First-principles data

[r²SCAN] SnNb3S6 (space group P6322): superconducting temperature at other mu star (0.10) = 0.65 K, superconducting temperature at other mu star (0.16) = 0.00 K
[r²SCAN] lanthanum nickel carbide (space group Amm2): superconducting temperature at other mu star (0.10) = 13 K, superconducting temperature at other mu star (0.16) = 7.5 K
[r²SCAN] SrPt2Si (space group P6222): superconducting temperature at other mu star (0.10) = 0.79 K, superconducting temperature at other mu star (0.16) = 0.17 K
[PBEsol with spin–orbit coupling] 1T-TiTe2 (space group P-3m1): superconducting temperature at other mu star (0.10) = 0.35 K, superconducting temperature at other mu star (0.16) = 0.00 K
[r²SCAN] Y3Mg3Pt2Cu (space group P-62m): superconducting temperature at other mu star (0.10) = 0.89 K, superconducting temperature at other mu star (0.16) = 0.19 K
[PBEsol with spin–orbit coupling] ReB2-type osmium diboride: superconducting temperature at other mu star (0.10) = 3.3 K, superconducting temperature at other mu star (0.16) = 1.2 K
[r²SCAN] nickel digermanide (space group Cmce): superconducting temperature at other mu star (0.10) = 0.76 K, superconducting temperature at other mu star (0.16) = 0.11 K
[PBEsol with spin–orbit coupling] Ta4Nb4Ru (space group I4/mmm): superconducting temperature at other mu star (0.10) = 4.2 K, superconducting temperature at other mu star (0.16) = 1.8 K